Calculated properties

InAl₄SbAs₄ (space group Imm2) was studied in DFT (PBEsol), where its volume per atom equals 25.0 Å^3/atom. Ge₂As₂O₇ (space group P1̄) was studied in DFT (r2SCAN), where its average Bader volume of Ge equals 7.8 Å3, its average Bader volume of As equals 17.7 Å3 and its average Bader volume of O equals 16.4 Å3. Electrons in the conduction band of cubic cesium silver bismuth chloride was studied in r2SCAN+SOC, where its thermopower at 300 K for a doping level of 1e+18 cm⁻³ equals -544 uV/K, its thermopower at 300 K for a doping level of 1e+19 cm⁻³ equals -351 uV/K, its thermopower at 300 K for a doping level of 1e+20 cm⁻³ equals -182 uV/K and its thermopower at 300 K for a doping level of 1e+21 cm⁻³ equals -51 uV/K. Within DFT (r2SCAN), Ca₂CuRhO₆ (space group P2₁/c) is found to have an average Bader volume of Ca of 11.0 Å3, an average Bader volume of Cu of 7.8 Å3, an average Bader volume of Rh of 9.9 Å3 and an average Bader volume of O of 11.9 Å3.